Crystal & Symmetry & Functional & Result \\
\hline
Co(SO4)F & P-1 & r2SCAN+rVV10 & shear modulus of elasticity 35 GPa; Young modulus 87 GPa \\
Hg3Mo8Se16 & R-3m & r2SCAN+rVV10 & shear modulus of elasticity 23 GPa; Young modulus 59 GPa \\
Ag5Al6 & Cm & r2SCAN & shear modulus of elasticity 30.1 GPa; Young modulus 82.0 GPa; Poisson's ratio 0.36; density ρ 6.44 g/cm3; modulus of hydrostatic compression 99.6 GPa; AU 0.41 \\
PaVO5 & Pbcm & r2SCAN+rVV10 & shear modulus of elasticity 66 GPa; Young modulus 175 GPa \\